Formula	Space group	System	Method	Remark	Result
NbIr intermetallic	P21/m, #11	(001) face, 14.6 Å slab	PBEsol+DMFT	-	Sommerfeld coefficient 3.870 mJ/(mol K²)
Au-alloyed Ag5Zn8 (Au site fraction 2/10 on the Ag sublattice)	-	-	r²SCAN	-	volume change relative to the constituent elements -0.836 %; formation energy (E_form) -0.0737 eV/atom; formation energy relative to competing phases 0.0045 eV/atom
Bi2OS2	P4/nmm, #129	-	r2SCAN+rVV10	-	vibrational entropy S_vib at T = 50 K 26.5 J/(mol K); vibrational entropy S_vib at T = 100 K 68.5 J/(mol K); vibrational entropy S_vib at T = 200 K 132.0 J/(mol K); vibrational entropy S_vib at T = 298 K 176.0 J/(mol K); vibrational entropy S_vib at T = 600 K 259.5 J/(mol K); vibrational entropy S_vib at T = 1000 K 322.5 J/(mol K)
Cu5Co7 intermetallic	P3m1, #156	-	PBEsol+DMFT	-	Sommerfeld coefficient 128.0 mJ/(mol K²)
amorphous 70.6HfO2–17.6La2O3–11.8SiO2 (mol%)	-	-	r2SCAN+rVV10	a learned potential made the glass	lattice vibrational entropy at 300 K 2.57 k_B per atom; zero-point energy 66.3 meV per atom
Hf2MoNi	Fm-3m	-	r²SCAN	-	hull distance 92 meV per atom; cohesive energy (E_coh) 5.98 eV atom⁻¹; N(EF) 0.48 per eV per atom; γ_band 4.48 mJ/(mol K²); mass density 12.59 g/cm3; SOC-corrected formation energy -0.238 eV atom⁻¹
Sr6PtAg5	Cmmm	-	r²SCAN	-	hull distance 66 meV per atom; cohesive energy (E_coh) 2.90 eV atom⁻¹; N(EF) 0.70 per eV per atom; γ_band 19.9 mJ/(mol K²); mass density 6.11 g/cm3; SOC-corrected formation energy -0.323 eV atom⁻¹
AuZn2 intermetallic	Pnma, #62	-	r²SCAN	-	hull distance 0.0 meV per atom; cohesive energy (E_coh) 2.32 eV atom⁻¹; N(EF) 0.25 per eV per atom; γ_band 1.77 mJ/(mol K²); mass density 11.72 g/cm3; SOC-corrected formation energy -0.213 eV atom⁻¹